First-principles data

Cs3NdPm2S6 (C2/m) by r²SCAN+rVV10 → shortest Pm–S distance 2.85 Å, shortest Nd–S distance 2.86 Å, shortest Cs–S distance 3.48 Å
SrCa2LaRh (P4/mmm) by r2SCAN → shortest La–Rh distance 2.73 Å, shortest Ca–Rh distance 2.91 Å, shortest Sr–Ca distance 3.99 Å
TaNb2W3Mo6 (Immm) by r2SCAN → shortest W–Mo distance 2.75 Å, shortest Nb–Mo distance 2.76 Å, shortest Ta–Mo distance 2.76 Å
Pd3As2S8 (P-3m1) by r²SCAN+rVV10 → shortest As–S distance 2.04 Å, shortest Pd–S distance 2.35 Å
Mn4Zn9 (I-43m) by r2SCAN → shortest Mn–Zn distance 2.59 Å, smallest zinc–zinc separation d_min 2.60 Å
PdRh2Te2 (Ibam) by r2SCAN → shortest Rh–Te distance 2.53 Å, smallest palladium–palladium separation d_min 2.63 Å
C14H38N8NiO12 (P-1) by r²SCAN+rVV10 → shortest H–O distance 0.97 Å, shortest N–H distance 1.02 Å, shortest H–C distance 1.09 Å, shortest N–C distance 1.16 Å, shortest C–O distance 1.22 Å, shortest N–O distance 1.28 Å
Rb6SnBr8 (R-3) by r²SCAN+rVV10 → shortest Sn–Br distance 2.99 Å, shortest Rb–Br distance 3.41 Å
Sr4Mg3Al (P4/mmm) by r2SCAN → shortest Sr–Al distance 3.46 Å, shortest Sr–Mg distance 3.61 Å
YSc5Ga6 (Immm) by r2SCAN → shortest Sc–Ga distance 2.86 Å, shortest Y–Ga distance 2.99 Å
Cs2Mn3PuF12 (C2/m) by r²SCAN+U → shortest Mn–F distance 2.01 Å, shortest Pu–F distance 2.26 Å, shortest Cs–F distance 3.12 Å
Ti3Mo3Ga2 (R32) by r2SCAN → shortest Ti–Mo distance 2.49 Å, shortest Ti–Ga distance 2.73 Å
Sr2NiPt4Ge3 (P-4m2) by r2SCAN → shortest Pt–Ge distance 2.49 Å, shortest Ni–Pt distance 2.52 Å, shortest Sr–Ni distance 3.29 Å
Hf2Mn5B4 (Fmmm) by r2SCAN → shortest Mn–B distance 1.96 Å, shortest Hf–B distance 2.62 Å
Ba3ScTa2O9 (P-3m1) by r2SCAN → shortest Ta–O distance 1.98 Å, shortest Sc–O distance 2.12 Å, shortest Ba–O distance 2.89 Å
V5Si3 (I4/mcm) by r2SCAN → smallest silicon–silicon separation d_min 2.31 Å, shortest V–Si distance 2.41 Å